## (321) A15 V3Ge surface
DFT-r2SCAN results
surface formation energy: 2.38 J m⁻²

## (11-22) La3MgSb5 surface in P6_3/mcm, no. 193
DFT-r2SCAN results
surface formation energy: 0.59 J m⁻²

## Mg2CdAs2 in P-3m1, (0001) surface
r²SCAN+rVV10 results
surface formation energy: 0.57 J m⁻²

## (010) Ca2Rh2Sb surface in C2/c, no. 15, 11.3 Å film
PET-OMat-S (machine-learned potential) results
surface formation energy: 1.01 J m⁻²

## (11-1) SrLa2WO7 surface in P2_1/c, no. 14
DFT-r2SCAN results
surface formation energy: 0.99 J m⁻²

## (11-20) Co2Pd3Ni surface in P3m1, no. 156, 7.9 Å film
DFT-r2SCAN results
surface formation energy: 1.83 J m⁻²

## CuAl2PN4 in I-42m, (101) surface
DFT-r2SCAN results
remark: may be polar
surface formation energy: 2.57 J m⁻²

## (150) Zr2CuSi4 surface in Cmcm, no. 63
DFT-r2SCAN results
surface formation energy: 1.79 J m⁻²

## (001) AgCu3 surface in Imma, no. 74, 22.1 Å film
mBEEF results
remark: doubtful: it includes the strain energy of another functional's geometry
surface formation energy: 0.84 J m⁻²

## (013) RbPrZnS3 surface in Pnma, no. 62
r²SCAN+rVV10 results
surface formation energy: 0.67 J m⁻²

## (0001) Co3Cu5 surface in R-3m, no. 166
DFT-PBEsol results
surface formation energy: 1.81 J m⁻²

## (010) TaW3Mo4 surface in Immm, no. 71, 6.7 Å film
EAM (force field) results
surface formation energy: 2.33 J m⁻²